First-principles data

- orthorhombic Sr3Pt3Ga8 (space group Immm): r²SCAN ε2 at 3 eV excluding the intraband (Drude) term 16, ε2 at 5 eV excluding the intraband (Drude) term 6.1
- SrRh2Sn2 (space group I4/mmm): r²SCAN ε2 at 3 eV excluding the intraband (Drude) term 11, ε2 at 5 eV excluding the intraband (Drude) term 5.4
- tetragonal YNi4In6 (space group I-42m): r²SCAN ε2 at 0.5 eV excluding the intraband (Drude) term 22, ε2 at 0.75 eV excluding the intraband (Drude) term 27, ε2 at 1 eV excluding the intraband (Drude) term 43, ε2 at 1.25 eV excluding the intraband (Drude) term 30, ε2 at 1.5 eV excluding the intraband (Drude) term 21, ε2 at 2 eV excluding the intraband (Drude) term 28
- MnRh2Ir (space group P4/mmm): r²SCAN ε2 at 3 eV excluding the intraband (Drude) term 21, ε2 at 5 eV excluding the intraband (Drude) term 5.3
- monoclinic Zn2Sb (space group C2/m): r²SCAN ε2 at 3 eV excluding the intraband (Drude) term 22, ε2 at 5 eV excluding the intraband (Drude) term 3.9
- tetragonal SrZnSn3 (space group I4mm): r²SCAN ε2 at 3 eV excluding the intraband (Drude) term 19, ε2 at 5 eV excluding the intraband (Drude) term 4.3
- orthorhombic Ba2Au5Al5 (space group Amm2): r²SCAN ε2 at 0.5 eV excluding the intraband (Drude) term 49, ε2 at 0.75 eV excluding the intraband (Drude) term 45, ε2 at 1 eV excluding the intraband (Drude) term 33, ε2 at 1.25 eV excluding the intraband (Drude) term 29, ε2 at 1.5 eV excluding the intraband (Drude) term 28, ε2 at 2 eV excluding the intraband (Drude) term 21
- cubic NbCo4Ir (space group F-43m): r²SCAN ε2 at 3 eV excluding the intraband (Drude) term 21, ε2 at 5 eV excluding the intraband (Drude) term 9.2
- cubic MgRhAuZn (space group F-43m): r²SCAN ε2 at 0.5 eV excluding the intraband (Drude) term 36, ε2 at 0.75 eV excluding the intraband (Drude) term 17, ε2 at 1 eV excluding the intraband (Drude) term 12, ε2 at 1.25 eV excluding the intraband (Drude) term 12, ε2 at 1.5 eV excluding the intraband (Drude) term 13, ε2 at 2 eV excluding the intraband (Drude) term 11
- trigonal Sn4AsTe7 (space group P-3m1): r²SCAN+rVV10 ε2 at 0.5 eV excluding the intraband (Drude) term 64, ε2 at 0.75 eV excluding the intraband (Drude) term 25, ε2 at 1 eV excluding the intraband (Drude) term 14, ε2 at 1.25 eV excluding the intraband (Drude) term 14, ε2 at 1.5 eV excluding the intraband (Drude) term 23, ε2 at 2 eV excluding the intraband (Drude) term 34
- tetragonal HfAu4Zn5 (space group P4/mmm): r²SCAN ε2 at 0.5 eV excluding the intraband (Drude) term 92, ε2 at 0.75 eV excluding the intraband (Drude) term 73, ε2 at 1 eV excluding the intraband (Drude) term 45, ε2 at 1.25 eV excluding the intraband (Drude) term 28, ε2 at 1.5 eV excluding the intraband (Drude) term 17, ε2 at 2 eV excluding the intraband (Drude) term 14
- monoclinic YCuSi3 (space group P2/m): r²SCAN ε2 at 3 eV excluding the intraband (Drude) term 18, ε2 at 5 eV excluding the intraband (Drude) term 9.9
- orthorhombic LaY4Te5 (space group Immm): r²SCAN+rVV10 ε2 at 3 eV excluding the intraband (Drude) term 1.7, ε2 at 5 eV excluding the intraband (Drude) term 9.0
- Zr2AuAl2 (space group C2/m): r²SCAN ε2 at 3 eV excluding the intraband (Drude) term 12, ε2 at 5 eV excluding the intraband (Drude) term 10
- cubic MnNi4Au (space group F-43m): r²SCAN ε2 at 3 eV excluding the intraband (Drude) term 13, ε2 at 5 eV excluding the intraband (Drude) term 4.9
- hexagonal Sr2CuAuAs2 (space group P-6m2): r²SCAN ε2 at 0.5 eV excluding the intraband (Drude) term 8.1, ε2 at 0.75 eV excluding the intraband (Drude) term 6.6, ε2 at 1 eV excluding the intraband (Drude) term 4.4, ε2 at 1.25 eV excluding the intraband (Drude) term 5.2, ε2 at 1.5 eV excluding the intraband (Drude) term 5.3, ε2 at 2 eV excluding the intraband (Drude) term 7.4
- cubic Pd2ZnAl (space group Fm-3m): r²SCAN ε2 at 0.5 eV excluding the intraband (Drude) term 8.2, ε2 at 0.75 eV excluding the intraband (Drude) term 3.0, ε2 at 1 eV excluding the intraband (Drude) term 1.8, ε2 at 1.25 eV excluding the intraband (Drude) term 1.3, ε2 at 1.5 eV excluding the intraband (Drude) term 1.1, ε2 at 2 eV excluding the intraband (Drude) term 2.5
- trigonal NbCrGaC (space group P-3m1): r²SCAN ε2 at 0.5 eV excluding the intraband (Drude) term 39, ε2 at 0.75 eV excluding the intraband (Drude) term 50, ε2 at 1 eV excluding the intraband (Drude) term 31, ε2 at 1.25 eV excluding the intraband (Drude) term 37, ε2 at 1.5 eV excluding the intraband (Drude) term 24, ε2 at 2 eV excluding the intraband (Drude) term 21
- hexagonal MgHfIn (space group P6_3/mmc): r²SCAN ε2 at 3 eV excluding the intraband (Drude) term 13, ε2 at 5 eV excluding the intraband (Drude) term 11
- orthorhombic Y3GaC3 (space group Pmma): r²SCAN ε2 at 0.5 eV excluding the intraband (Drude) term 22, ε2 at 0.75 eV excluding the intraband (Drude) term 21, ε2 at 1 eV excluding the intraband (Drude) term 16, ε2 at 1.25 eV excluding the intraband (Drude) term 14, ε2 at 1.5 eV excluding the intraband (Drude) term 12, ε2 at 2 eV excluding the intraband (Drude) term 9.9
- monoclinic Ca3Pd2Zn4 (space group C2/m): r²SCAN ε2 at 3 eV excluding the intraband (Drude) term 5.7, ε2 at 5 eV excluding the intraband (Drude) term 3.6
- hexagonal ThGaAl (space group P-6m2): r²SCAN ε2 at 3 eV excluding the intraband (Drude) term 18, ε2 at 5 eV excluding the intraband (Drude) term 8.9
- monoclinic NiInNbSe3 (space group P2_1/m): r²SCAN ε2 at 0.5 eV excluding the intraband (Drude) term 15, ε2 at 0.75 eV excluding the intraband (Drude) term 8.2, ε2 at 1 eV excluding the intraband (Drude) term 6.5, ε2 at 1.25 eV excluding the intraband (Drude) term 9.4, ε2 at 1.5 eV excluding the intraband (Drude) term 8.5, ε2 at 2 eV excluding the intraband (Drude) term 12
- tetragonal FeCu2 (space group I4/mmm): r²SCAN ε2 at 3 eV excluding the intraband (Drude) term 13, ε2 at 5 eV excluding the intraband (Drude) term 5.5